A carbon interstitial defect in O-Zr glass (33.3 at.% Zr, balance O) was studied in HSE (remark: this method missed its lab check; a learned potential made the glass), where its std. dev. over sites, vertical level vs. VBM, -1 → -2 equals 0.43 eV, its std. dev. over sites, vertical level vs. VBM, -2 → -1 equals 0.22 eV, its std. dev. over sites, vertical level vs. VBM, -3 → -2 equals 0.25 eV, its std. dev. over sites, vertical level vs. VBM, -3 → -4 equals 0.17 eV and its std. dev. over sites, vertical level vs. VBM, -4 → -3 equals 0.40 eV.
Within r²SCAN, La4PdS7 (space group C2/m) is found to have an atomic volume of 24.9 Å³/atom.
Ta8Ni3C (space group P422) (on the lattice of Ta8Si3C) was studied in OFR2, where its computed energy gap equals 0.00 eV.
Within HSEsol, TaNb3Mo4 (space group Pmmm) is found to have a density of states within about 0.4 eV of the Fermi energy of 0.602 states/eV per atom.
Within r2SCAN+SOC, negative charge carriers (e⁻) in Hg2CdZnS4 (space group I-42m) (remark: The undoped crystal's own electrons and holes change the coefficient by 10 μV/K or more up to 10¹⁸ per cm³ at 900 K, and the second set's often at heavier doping and lower temperature too. Those values hang on the gap, and on giving electrons and holes the same relaxation time. r2SCAN usually makes a gap too narrow. HSE06 gives these bands a gap of 1.38 eV) is found to have a Seebeck coefficient α for a doping density of 1e+18/cm³ at 900 K of -336 μV/K, a Seebeck coefficient α for a doping density of 1e+19/cm³ at 900 K of -177 μV/K and a Seebeck coefficient α for a doping density of 1e+20/cm³ at 900 K of -66 μV/K.
Within r2SCAN+SOC, Na3BP2O8 (space group C2/c) is found to have a r2SCAN band gap with spin-orbit coupling of 6.04 eV.
Y2FeAu (space group P4/mmm) ((001) biaxial strain, ε = +0.75%) was studied in LDA+SOC (remark: doubtful), where its magnetic moment per atom equals 0.03 μ_B/atom.
Rb3ZnBr5 (space group Pnma) was studied in r2SCAN+rVV10, where its Br rms displacement from equilibrium along a, ⟨u_a²⟩^(1/2), at 298 K equals 0.184 Å, its rms displacement of Br along the b axis at 298 K equals 0.182 Å and its r.m.s. amplitude of thermal vibration of Br along the c-axis at T = 298 K equals 0.186 Å.
SrCu(CO3)2 (space group P-1) was studied in r2SCAN+U, where its magnitude of the Cu quadrupole coupling constant equals 84.8 MHz, its Cu NQR frequency ν_NQR (highest line) equals 42.4 MHz, its electric field gradient (EFG) V_zz at carbon nuclei equals 2.94 ×10²¹ V/m² and its carbon electric field gradient (EFG) asymmetry parameter equals 0.28.
Within r²SCAN, the (131) surface of LaGaBiSb (space group C2221) (remark: on the La side of (131), next to Ga, La and Sb) is found to have a kinetic barrier to dissociation of surface-bound H2 with the r2SCAN meta-GGA of 0.46 eV, a dissociative adsorption barrier of gas-phase H2 (r2SCAN) of 0.297 eV, a dissociative chemisorption energy of H2 with fragments on neighbouring sites at the r²SCAN level of -0.07 eV and a r2SCAN transition-state energy for H2 dissociation of 0.30 eV.
Within r²SCAN, LaCrPoO6 (space group P-31c) is found to have a maximum sphere-projected spin moment of 2.14 μ_B.
Within GW (G0W0@r2SCAN), CaMg2WN4 (space group Pmn21) is found to have a computed smallest valence-to-conduction band separation at the same k-point of 4.97 eV, a quasiparticle weight at the valence band maximum of 0.76, a quasiparticle weight at the conduction band minimum of 0.82, a computed electronic band gap E_g with SOC included of 4.70 eV and a computed lowest direct bandgap including spin-orbit interaction of 4.94 eV.
Within r2SCAN+rVV10, ZrSeS2 (space group P2_1/m) is found to have a mean on-site interatomic force constant (IFC) for Zr of 229 N/m, a mean on-site interatomic force constant (IFC) for Se of 139 N/m and a mean on-site interatomic force constant (IFC) for S of 152 N/m.
Ga15Al16Si2As31 (space group R3m) was studied in HSEsol, where its atomic volume equals 22.4 Å³/atom.
SbPF6 (space group Pm) was studied in r2SCAN+rVV10, where its electric field gradient (EFG) V_zz at antimony nuclei equals -41.5 ×10²¹ V/m², its antimony electric field gradient (EFG) asymmetry parameter equals 0.34, its magnitude of the Sb quadrupole coupling constant equals 545 MHz, its Sb NQR frequency ν_NQR (highest line) equals 160 MHz, its electric field gradient (EFG) V_zz at phosphorus nuclei equals -16.4 ×10²¹ V/m² and its phosphorus electric field gradient (EFG) asymmetry parameter equals 0.03.
A (010)-oriented surface of Sr2PdO4 (space group Pbam) (4.9 Å thin film) was studied in HISS+SOC, where its computed energy gap equals 2.93 eV.